Simulation summary

HfTiH3 (space group Cmme)
functional: DFT (PBEsol)
density: 8.45 g/cm³
density of states at the Fermi level: 0.59 per eV per atom

CaAl2Si2-type BaMg2As2
functional: r²SCAN+D4
average volume per atom: 26.7 Å³/atom

La2MgSnO6 (space group R-3)
functional: r²SCANh
calculated direct gap Eg^dir: 6.12 eV
density: 6.70 g/cm³
decomposition energy ΔEd (compound minus competing phases): 15 meV per atom

Hf2ZrC2N (space group P3m1)
functional: DFT (PBEsol)
lowest Γ-point phonon frequency excluding acoustic modes (imaginary reported as negative): 115.2 cm-1
ab-plane electron-phonon resistivity at 300 K: 9.546 uOhm cm
c-axis resistivity due to electron-phonon scattering at 300 K: 14.40 uOhm cm
electron-phonon coupling constant λ: 0.294
electronic mean free path ℓ at 300 K: 14.90 nm